Computed values

With r2SCAN+U, we obtain for La2MnSnO6 (#148) a mh (∥ ab) of 1.5 m0 and a hole eff. mass (c direction) of 1.4 m0.
Calculations on CaSc2S4 (#62) with DFT-r2SCAN yield an electric field gradient Vzz at Ca of 0.46 ×10²¹ V/m², a calcium electric field gradient (EFG) asymmetry parameter of 0.07, a Ca quadrupolar coupling constant CQ (absolute value) of 0.456 MHz and a Ca NQR frequency ν_NQR (highest line) of 0.098 MHz.
With DFT-PBEsol, we obtain for Sc2Pd3Ag (#99) a volume per atom of 16.8 Å³ per atom.
With r2SCAN+rVV10 with HSE06 band edges, we obtain for Li substituting for Cd in Ag2CdSiSe4 (#121) (at the allowed chemical potentials that minimize its formation energy) (remark: further charges may be stable) a defect formation energy of the -1 charge state for EF at the valence band edge of 0.70 eV.
Calculations on Li2GaAlSe4 (I-42m) with MACE-MPA-0 (machine-learned potential) yield a volume per atom of 23.6 Å³ per atom.
Calculations on the (11-20) surface of BaCu4As2 (R-3m) with r2SCAN+rVV10 yield a work function φ of 3.57 eV.
With DFT-r2SCAN, we obtain for ScCu2Au8 (#12) an ε1 at 633 nm of -9.5 and an ε2 at 633 nm of 17.
With DFT-PBEsol, we obtain for CsCu4Se3 (#123) a mass density of 6.42 g/cc, an energy above the convex hull of competing phases of 27 meV atom⁻¹ and an electronic DOS g(EF) of 0.39 per eV per atom.